1. InGaAlP3 (P3m1): DFT (PBEsol) hole effective mass (harmonic mean over directions) 0.235 m_0, VRH shear modulus G 42.07 GPa, VRH-averaged elastic modulus E 107.0 GPa, elastic stiffness constant C11 140.0 GPa, elastic stiffness constant C12 48.67 GPa
2. LiFePO4 (P4/n): r2SCAN+U+rVV10 theoretical direct band gap 3.78 eV